Pd8InAl2(100) surface (#12), 12.9 Å thick | HSE12 (remark: doubtful: it includes the strain energy of another functional's geometry) | surface energy σ 1.59 J m-2
MoZn3(0001) surface (#194), 11.1 Å thick | r2SCAN | surface energy σ 1.84 J m-2
TiMo2B2(111) surface (#127) | r2SCAN | surface energy σ 3.32 J m-2
ZrTiMn4 (F-43m), (100) surface | PBEsol | surface energy σ 3.12 J m-2
irarsite (IrAsS) (#198), (201)-oriented surface | r2SCAN+rVV10 | surface energy σ 2.13 J m-2
TiV2O7(111) surface (#5) | r2SCAN (remark: perhaps lowered by a distortion) | surface energy σ 0.64 J m-2
Hf2Mo2C3(10-17) surface (#166) | r2SCAN | surface energy σ 1.68 J m-2
tellurium tetrafluoride (TeF4) (#19), (100)-oriented surface, outermost layer F, subsurface F (out of TeF), F, Te (out of TeF), F and F | r2SCAN+rVV10 | surface energy σ 0.23 J m-2
ZnGeBiAs(10-14) surface (#160) | r2SCAN+rVV10 | surface energy σ 0.35 J m-2
SrCaSi(101) surface (#62) | r2SCAN | surface energy σ 0.75 J m-2
Cu3Si2 (R-3m), (20-25) surface | r2SCAN | surface energy σ 0.97 J m-2
Sc2Cu2Sn(101) surface (#127), 6.2 Å thick | r2SCAN | surface energy σ 1.47 J m-2
K2CdH4(001) surface (#62) | r2SCAN | surface energy σ 0.21 J m-2
ScTe (P63/mmc), (10-10) surface | r2SCAN | surface energy σ 0.56 J m-2
smithsonite (zinc carbonate), (10-14)-oriented surface, outermost layer O, subsurface ZnCO | r2SCAN | surface energy σ 0.49 J m-2
Pt4B(01-12) surface (#166), outermost layer 2 Pt, subsurface Pt2B | r2SCAN | surface energy σ 1.65 J m-2